Computed values

1. SrAl2O4 (P21), interstitial Sr, in the growth that favours it most: r²SCAN with HSE06 band edges (remark: further charges may be stable) defect formation energy of the +2 charge state for EF at the valence band edge -6.97 eV
2. Cs2PdI2Cl4 (I4/mmm, #139), holes: HSE06 + spin-orbit coupling maximum S²σ/τ at room temperature for abs(S) ≥ 100 μV/K 12 ×10¹⁰ W/(m K² s)
3. ordered Sn0.5Ge0.5O2 (Cmmm, #65): r2SCAN meta-GGA ΔE(VB1–VB2) 0.62 eV
4. LaNiN (P4_2/mmc, #131): HSE06 hybrid DFT (remark: doubtful: it includes the strain energy of another functional's geometry) formation energy from the elements -0.9 eV/atom
5. CuCd2GaSe4 (I-42m, #121): r2SCAN meta-GGA density 5.57 g/cm3, ΔE vs. competing phases 22 meV atom⁻¹, atomization energy per atom 3.02 eV/atom
6. Gd2CrSbO7 (Imma, #74): r²SCAN+U Curie–Weiss temperature -4.7 K
7. Cu2As2O7 (C2/m, #12): r2SCAN meta-GGA Cu 3d orbital occupancy per atom 9.2, occupied Cu 3d band center relative to the valence band maximum -1.78 eV, As 4s orbital occupancy per atom 0.5, occupied As 4s band center relative to the valence band maximum -9.72 eV, As 4p orbital occupancy per atom 1.2, occupied As 4p band center relative to the valence band maximum -5.80 eV
8. SrLa2Pt9 (R-3m, #166): r2SCAN meta-GGA resistivity × MFP, worst axis 35.1 ×10⁻¹⁶ Ω m²
9. K4Be3O5 (C2/c, #15): r2SCAN meta-GGA K a-axis RMS displacement at 298 K 0.128 Å, RMS atomic displacement (K, b axis, 298 K) 0.137 Å, u_rms,∥c(K, 298 K) 0.128 Å, Be a-axis RMS displacement at 298 K 0.105 Å, RMS atomic displacement (Be, b axis, 298 K) 0.078 Å, u_rms,∥c(Be, 298 K) 0.115 Å
10. Cs2MnS2 (Ibam, #72): r²SCAN+rVV10 EFG Vzz (Cs) -5.07 ×10²¹ V/m², Cs-site field-gradient asymmetry parameter 0.04, magnitude of CQ(Cs) 0.421 MHz, maximum cesium nuclear quadrupole resonance (NQR) frequency 0.090 MHz, EFG Vzz (Mn) -2.21 ×10²¹ V/m², Mn-site field-gradient asymmetry parameter 0.10
11. Hf5Sn2C3 (R-3m): r2SCAN meta-GGA average QTAIM charge of Hf 1.73 e, average QTAIM charge of Sn -0.99 e, average QTAIM charge of C -2.22 e
12. AlB2-type YSi2(10-10)/GaP(110) junction: r²SCAN+rVV10 (remark: this method failed a lab check: work of separation) work per unit area to separate the interface into two free surfaces 0.83 J/m2